Simulation summary

KHgCl₃ (Pm3̄m, cubic) by HSEsol → total magnetic moment per atom 0.00 Bohr magnetons per atom
AgAuBr₂Cl₂ (C2/c, monoclinic) by vdW-DF3-opt2 → calculated E_gap 0.58 eV